Simulation summary

Calculations on Ga2W (I4/mmm, no. 139) with r²SCAN yield a calculated band gap of 0.00 eV. With r²SCAN, we obtain for La5MgCo2 (Immm) (remark: elastically unstable) an elastic constant (C11) of 40.9 GPa, an elastic constant (C12) of 22.4 GPa, an elastic constant (C13) of 39.8 GPa, an elastic constant (C22) of 69.4 GPa, an elastic constant (C23) of 22.8 GPa and an elastic constant (C33) of 44.6 GPa. Calculations on Ca3GaP3 (Cmce, no. 64) (at a temperature of 300 K) with r²SCAN yield a median free path (heat carriers) of 52 nm, a median speed (heat carriers) of 3.1 km/s and a median lifetime (heat carriers) of 12 ps. With r²SCAN, we obtain for GaMg2 (P-62c, no. 190) a formation energy of -0.15 eV per atom. In experiments on it, the formation enthalpy is -35.1 kJ/mol (referred to solid Mg and solid Ga). With r2SCAN + spin-orbit coupling, we obtain for electrons in TlBe2F5 (C2/c) a highest power factor over relaxation time (300 K) of 4.0 ×10¹⁰ W/(m K² s) and a highest power factor over relaxation time (600 K) of 10 ×10¹⁰ W/(m K² s). With r²SCAN, we obtain for the (0001) surface of Ti4Pt2B9 (P3m1) a surface energy of 1.86 J/m². With r²SCAN, we obtain for Mn2Pt9Sb (P4/mmm) a states at the Fermi level of 0.71 per eV per atom. Calculations on Au6La5Sr (Cmmm, no. 65) with r²SCAN yield a formation energy of -0.83 eV per atom.